Task: estimate the r2SCAN shifted to the HSE06 gap result for CsCeF5 (P21/c).
Answer: refractive index n<sub>c</sub> at 589 nm 1.63, n(589 nm) for E ⊥ bc 1.68 and n<sub>b</sub>(589 nm) 1.71

Task: estimate the DFT-r2SCAN result for tetragonal CaMg<sub>4</sub>Ag<sub>5</sub> (P4/mmm).
Answer: interband ε<sub>2</sub> at 0.5 eV 85, interband ε<sub>2</sub> at 0.75 eV 40, interband ε<sub>2</sub> at 1 eV 19, interband ε<sub>2</sub> at 1.25 eV 13, interband ε<sub>2</sub> at 1.5 eV 10 and interband ε<sub>2</sub> at 2 eV 12

Q: What does PBEsol+U give for cubic In<sub>2</sub>MnHgF<sub>6</sub> (Fm-3m)?
A: The total magnetic moment per atom is 0.50 Bohr magnetons per atom.

Q: What does r2SCAN+rVV10 give for Sr2AgN (R-3m)?
A: The silver 4d occupation number per atom is 9.9, the occupied Ag 4d band center relative to the valence band maximum is -4.22 eV, the nitrogen 2p occupation number per atom is 4.8 and the occupied N 2p band center relative to the valence band maximum is -0.83 eV.

Task: estimate the DFT-HSE06 result for a neutral Sn-on-Zn antisite (next to 2 Sn and 2 Zn) in Sr2Zn5Sn3 (P4mm) (30-atom cell, from the pure elements) (remark: doubtful: it includes the strain energy of another functional's geometry).
Answer: ΔE<sub>f</sub> 0.23 eV

Q: What does r2SCAN+rVV10 give for orthorhombic InAsS<sub>3</sub> (Pnma)?
A: The crystallographic density D<sub>x</sub> is 4.12 g/cm³, the signed distance to the hull of all other phases (positive above) is 42 meV atom⁻¹ and the cohesion energy is 3.40 eV atom⁻¹.

Task: estimate the DFT-r2SCAN result for monoclinic Ni<sub>13</sub>Co<sub>2</sub> (C2/m).
Answer: enthalpy of formation -0.01 eV atom⁻¹

Q: What does v2-sregTM give for orthorhombic Ag<sub>3</sub>Sn (Imm2)?
A: The calculated E<sub>gap</sub> is 0.00 eV.
When Ag3Sn (Pmmn) is measured, the band gap is 0 eV (a metal, no gap).

Q: What does DFT-HSE06 give for monoclinic Rb<sub>3</sub>La<sub>2</sub>NpTe<sub>6</sub> (C2/m)?
A: The calculated lowest direct bandgap is 2.24 eV.

Task: estimate the HSE06 with spin–orbit coupling result for electrons in AgBS2 (R3c).
Answer: peak relaxation-time-normalized power factor at room temperature 15 ×10¹⁰ W/(m K² s), peak relaxation-time-normalized power factor at 600 K 21 ×10¹⁰ W/(m K² s) and peak relaxation-time-normalized power factor at 900 K 21 ×10¹⁰ W/(m K² s)

Q: What does DFT-r2SCAN give for monoclinic cesium trifluoromethoxide (P2<sub>1</sub>/c)?
A: The largest ω<sub>LO</sub> among the polar modes is 1630 cm^-1.

Q: What does r2SCAN+U give for cubic Ba<sub>3</sub>Mn<sub>2</sub>Ta<sub>2</sub>O<sub>12</sub> (Pn-3m)?
A: The maximum magnetic moment on an individual atom is 2.63 μ_B, the saturation magnetisation μ_0M_s is 0.00 T and the min(E<sub>non</sub>-FM) − E<sub>FM</sub> is -19 meV per magnetic atom.